Simulation summary

At the DFT (r2SCAN) level, MoClI3 [P6_3mc, hexagonal] (remark: doubtful: it includes the strain energy of another functional's geometry) shows an enthalpy of formation of -0.55 eV/atom.
According to DFT (r2SCAN), Sr2Zn2Ge [C2/m, monoclinic] has an enthalpy of formation of -0.43 eV/atom.
According to r²SCAN+rVV10, (C6H8N4)Cl2 [C2/m, monoclinic] has an enthalpy of formation of -0.24 eV/atom.
At the DFT (PBEsol) level, Pd3Se2 [R32] shows an enthalpy of formation of -0.30 eV/atom.
At the DFT (PBEsol) level, Ge2Sn [P4/nmm, tetragonal] shows an enthalpy of formation of 0.19 eV/atom.
According to hybrid DFT (HSE06), Tl2NiF6 [P4_2/mmc, tetragonal] has an enthalpy of formation of -2.03 eV/atom.
According to r²SCAN+rVV10, Ca4InSnP2 [Amm2] has an enthalpy of formation of -0.93 eV/atom.
According to DFT (r2SCAN), SrLa23Al72 [P-6m2, hexagonal] has an enthalpy of formation of -0.47 eV/atom.
According to r²SCAN+rVV10, ordered Mg0.25Cd0.75Se [P-43m, cubic] has an enthalpy of formation of -0.91 eV/atom.
According to DFT (r2SCAN), Ni3Pd3Sn2 [Pmmm, orthorhombic] has an enthalpy of formation of -0.27 eV/atom.
According to r²SCAN+rVV10, Na3PrY2Te6 [C2/m, monoclinic] has an enthalpy of formation of -1.57 eV/atom.
At the DFT (r2SCAN) level, CoNiPd2 [P4/mmm, tetragonal] shows an enthalpy of formation of 0.03 eV/atom.
According to DFT (PBEsol), Au5FCl4 [I4/mmm, tetragonal] has an enthalpy of formation of 0.08 eV/atom.
At the DFT-LDA level, W3PtS6Se2 [C2/m, monoclinic] (remark: doubtful: it includes the strain energy of another functional's geometry) shows an enthalpy of formation of -0.60 eV/atom.
According to DFT (r2SCAN), LuRuH4 [Ama2, orthorhombic] has an enthalpy of formation of -0.51 eV/atom.
According to r²SCAN+rVV10, Cs2P2Se6 [Immm, orthorhombic] has an enthalpy of formation of -0.67 eV/atom.